{"compound": "AgTaS3", "space_group": "Cmcm", "method": "HSE06 + spin-orbit coupling", "electron effective mass along the lightest direction [mₑ]": 0.39, "conduction-band effective mass along the heaviest axis [mₑ]": 0.58, "electron effective mass mn* (density of states) [mₑ]": 0.48, "CB effective density of states at room temperature [cm⁻³]": 8.3e+18, "hole effective mass [mₑ]": 0.44, "smallest principal hole effective mass [mₑ]": 0.21}
{"compound": "Sr3NiIrO6", "space_group": "R-3c", "method": "HSE", "electron effective mass along the lightest direction [mₑ]": 9.6, "conduction-band effective mass along the heaviest axis [mₑ]": 13, "electron effective mass mn* (density of states) [mₑ]": 7.0, "CB effective density of states at room temperature [cm⁻³]": 4.7e+20, "hole effective mass [mₑ]": 2.1, "smallest principal hole effective mass [mₑ]": 1.2}